Calculated properties

Calculations on CuYTe2 in R3m with HSE06+D3(BJ) yield a cell volume (hexagonal axes, 12 atoms) of 368.7 Å³.

Calculations on Mg$_2$Cd$_4$S$_5$Se in No. 25 with BEEF-vdW yield a cell volume of 249.1 Å³ and a number of atoms in the cell of 12.

With PET-OMat-S (machine-learned potential), we obtain for ZrAlN2 in P-3m1 a cell volume (Z = 1) of 42.69 Å³.

With DFT-PBEsol, we obtain for KNiAu$_3$C$_6$N$_6$ in No. 149 a cell volume of 293.4 Å³, a number of atoms in the cell of 17 and a volume per atom of 17.26 Å³.

Calculations on the titanium palladium nickel silicide Ti$_2$PdNiSi$_4$ in No. 6 with DFT-HSE06 yield a cell volume of 108.3 Å³, a number of atoms in the cell of 8 and a volume per atom of 13.54 Å³.

Calculations on the lanthanum zirconium oxide LaZrO$_2$ in No. 18 with DFT-r2SCAN yield a cell volume (80 atoms) of 1430 Å³.

Calculations on lutetium(III) phosphate (LuPO$_4$) in No. 63 with DFT-r2SCAN yield a cell volume (24 atoms) of 277.9 Å³.

With DFT-r2SCAN, we obtain for the bismuth antimonide BiSb$_7$ in No. 160 a cell volume (hexagonal axes, Z = 3) of 778.7 Å³.

With DFT-HSE06, we obtain for intermetallic Pt$_2$InZn in No. 47 a cell volume (4 atoms) of 63.69 Å³.

With DFT-HSE06, we obtain for KBiTiReO$_6$ in No. 160 a cell volume (hexagonal axes) of 382.5 Å³, a number of formula units Z of 3 and a volume per atom of 12.75 Å³.

Calculations on the strontium yttrium telluride SrY$_2$Te$_4$ in No. 12 with DFT-r2SCAN yield a cell volume (Z = 2) of 523.5 Å³.

Calculations on C15 NbCo2 in Fd-3m with HSEsol yield a cell volume of 317.0 Å³ and a number of atoms in the cell of 24.

Calculations on intermetallic WMo in No. 47 with DFT-PBEsol yield a cell volume (8 atoms) of 124.3 Å³.

Calculations on zinc-blende silver monochloride with DFT-PBE yield a cell volume of 221.7 Å³ and a number of formula units Z of 4.

Calculations on the sodium platinum selenide Na$_2$PtSe$_2$ in No. 36 with DFT-r2SCAN yield a cell volume of 448.4 Å³, a number of formula units Z of 4 and a volume per atom of 22.42 Å³.

With DFT-PBEsol, we obtain for W$_3$Si$_2$Ge$_4$ in No. 5 a cell volume of 258.8 Å³ and a number of atoms in the cell of 18.

With DFT-r2SCAN, we obtain for intermetallic Ca$_2$Ag$_3$InGa$_4$ in No. 115 a cell volume of 211.0 Å³, a number of formula units Z of 1 and a volume per atom of 21.10 Å³.

With SevenNet-0+D3(BJ) (machine-learned potential), we obtain for Ba$_3$SiS$_2$O$_3$ in No. 160 a cell volume (hexagonal axes) of 625.7 Å³, a number of atoms in the cell of 27 and a volume per atom of 23.18 Å³.

Calculations on PtVB$_5$P$_6$O$_{26}$ in No. 3 with DFT-r2SCAN yield a cell volume of 455.1 Å³ and a number of formula units Z of 1.

With DFT-HSE06, we obtain for MgYNO in No. 26 a cell volume of 114.6 Å³ and a number of formula units Z of 2.

With r2SCAN+U, we obtain for SrCoTeO$_5$ in No. 15 a cell volume of 436.5 Å³ and a number of atoms in the cell of 32.

With DFT-r2SCAN, we obtain for the hafnium nitride Hf$_4$N$_5$ in No. 12 a cell volume of 456.1 Å³ and a number of atoms in the cell of 36.

Calculations on AgCuP$_2$O$_6$ in No. 15 with DFT-r2SCAN yield a cell volume (Z = 4) of 518.8 Å³.

With DFT-r2SCAN, we obtain for intermetallic MoMn in No. 221 a cell volume (2 atoms) of 28.42 Å³ and a volume per atom of 14.21 Å³.